DFT results

MnGaB in Cmmm by r²SCAN => plasma frequency 3.29 eV, RMS Fermi velocity 4.22 ×10⁵ m/s, interconnect figure of merit ρλ 20.4 ×10⁻¹⁶ Ω m², plasma frequency along the direction where it is lowest 1.34 eV, plasma frequency along the direction where it is highest 4.12 eV, electrical resistivity times electron mean free path (ρ·λ) for transport along the best axis 13.2 ×10⁻¹⁶ Ω m²
Rh5Ir3 in Pmm2 by r²SCAN => plasma frequency 8.35 eV, RMS Fermi velocity 5.88 ×10⁵ m/s, interconnect figure of merit ρλ 4.47 ×10⁻¹⁶ Ω m², plasma frequency along the direction where it is lowest 7.94 eV, plasma frequency along the direction where it is highest 8.77 eV, electrical resistivity times electron mean free path (ρ·λ) for transport along the best axis 4.10 ×10⁻¹⁶ Ω m²